Simulation summary

At the r²SCAN+SOC level, TaP (Cmcm) shows a density of states within about 0.2 eV of the Fermi level of 0.394 states/eV per atom and a mean Fermi velocity of 5.345 10⁵ m/s.
According to r2SCAN meta-GGA, an ordered Ba0.5Ca0.5Ni2Ge(11-20) slab (P-6m2) (4.1 Å film) (remark: doubtful) has a density of states within about 0.2 eV of the Fermi level of 0.431 states/eV per atom.
At the vdW-DF-cx level, B2V3 (P4/mbm) shows a density of states within about 0.2 eV of the Fermi level of 0.371 states/eV per atom.
At the PBEsol+SOC level, Ge3SiVW (Amm2) shows a density of states within about 0.2 eV of the Fermi level of 0.365 states/eV per atom.
At the HSE06 hybrid DFT level, a Cu3MgNi2(0001) slab (R-3m) (12.5 Å film) (remark: doubtful) shows a density of states within about 0.2 eV of the Fermi level of 0.470 states/eV per atom.
At the r²SCAN+D3(BJ)-ATM level, an AgMo6(010) slab (Fmmm) (11.0 Å film) shows a density of states within about 0.2 eV of the Fermi level of 0.694 states/eV per atom.
At the rev-vdW-DF2 level, ClCoFeP (Pmm2) (on the lattice of FeCoPBr) shows a density of states within about 0.2 eV of the Fermi level of 0.708 states/eV per atom and a mean Fermi velocity of 2.106 10⁵ m/s.
At the GGA-PBEsol level, Au2SrZr (P4/mmm) shows a density of states within about 0.2 eV of the Fermi level of 0.930 states/eV per atom, a mean Fermi velocity of 3.297 10⁵ m/s, a shear modulus (Hill average) of 26.03 GPa, a Young's modulus (Hill average) of 70.42 GPa, an elastic constant C11 of 97.89 GPa and an elastic constant C12 of 77.31 GPa.
According to r²SCAN+rVV10, 1T-hafnium(IV) telluride (P-3m1) (-1.6% uniaxial strain along [11-20]) has a density of states within about 0.2 eV of the Fermi level of 0.189 states/eV per atom and a mean Fermi velocity of 4.032 10⁵ m/s.
According to r2SCAN meta-GGA, YGa3 (Pm-3m) (-2% biaxial strain in the (001) plane) has a density of states within about 0.2 eV of the Fermi level of 0.390 states/eV per atom, a mean Fermi velocity of 7.706 10⁵ m/s, an energy relative to the unstrained cell of 9.328 meV/atom and a mean in-plane stress, positive in tension of -3.862 GPa.
According to GGA-PBEsol, Al4Ir5Mn (P4/mmm) has a density of states within about 0.2 eV of the Fermi level of 0.260 states/eV per atom, a spin polarisation near the Fermi level of 57.80 %, a largest spin moment on one atom of 3.598 μB and an orbital moment of the most magnetic element of 0.051 μB.
According to GGA-PBEsol, Pt6SnTa (P4/mmm) has a density of states within about 0.2 eV of the Fermi level of 0.538 states/eV per atom.
According to r²SCAN+rVV10, ScNi2Pt2Au (Imm2) (+0.8% biaxial strain in the (001) plane) has a density of states within about 0.2 eV of the Fermi level of 0.718 states/eV per atom, an energy relative to the unstrained cell of 1.633 meV/atom and a mean in-plane stress, positive in tension of 2.253 GPa.
According to r2SCAN meta-GGA, In2Pd (I4/mcm) (remark: doubtful) has a density of states within about 0.2 eV of the Fermi level of 0.353 states/eV per atom.
At the revTPSS level, magnesium silicon nitride (MgSiN2) (R-3m) shows a density of states within about 0.2 eV of the Fermi level of 0.071 states/eV per atom.
According to r2SCAN meta-GGA, ordered Ti0.5Hf0.5Si (Pmc2_1) has a density of states within about 0.2 eV of the Fermi level of 0.248 states/eV per atom.